orthorhombic AgPS (Pnma, no. 62) was studied in DFT-PBEsol, where its unit cell volume equals 240.8 Å³ and its number of atoms in the cell equals 12.

monoclinic H$_{2}$V$_{2}$O$_{5}$ (C2/m, no. 12) was studied in MACE-MPA-0 (machine-learned potential), where its unit cell volume (Z = 2) equals 182.0 Å³ and its volume per atom equals 10.11 Å³.

rhombohedral NaZnHSe (R$\bar{3}$m, no. 166) was studied in DFT-r2SCAN, where its unit cell volume (hexagonal axes, Z = 6) equals 438.0 Å³.

cubic intermetallic MnAg$_{2}$Sn (Fm$\bar{3}$m, no. 225) was studied in DFT-PBEsol, where its unit cell volume (Z = 4) equals 282.7 Å³ and its volume per atom equals 17.67 Å³.

Ru2Ge3 (I4/mmm) was studied in DFT-PBEsol, where its unit cell volume (Z = 2) equals 143.2 Å³.

hexagonal SrCaNI (P6$_{3}$mc, no. 186) was studied in PET-MAD-S 1.6 (machine-learned potential), where its unit cell volume (Z = 2) equals 198.6 Å³ and its volume per atom equals 24.83 Å³.

Ba2CuIrGe6 (Amm2) was studied in DFT-HSE06, where its unit cell volume equals 426.3 Å³ and its number of formula units Z equals 2.

monoclinic W$_{4}$Si$_{8}$N$_{16}$Se$_{3}$ (Pc, no. 7) was studied in r2SCAN+rVV10, where its unit cell volume (Z = 2) equals 847.5 Å³.